DFT results

Calculations on orthorhombic SrCaRu$_2$O$_6$ in Amm2, no. 38 with DFT (PBEsol) yield a cell volume of 228.1 Å³ and a number of formula units Z of 2. With r2SCAN meta-GGA, we obtain for tetragonal BaZn$_4$GeAs$_2$ in P4/mmm, no. 123 a cell volume of 168.3 Å³ and a number of atoms in the cell of 8. Calculations on monoclinic In$_5$GaP$_6$ in C2, no. 5 with r2SCAN meta-GGA yield a cell volume (24 atoms) of 594.2 Å³. Calculations on rhombohedral BaIrGa$_2$ in R-3m, no. 166 with DFT (PBEsol) yield a cell volume (hexagonal axes) of 278.6 Å³ and a number of formula units Z of 3.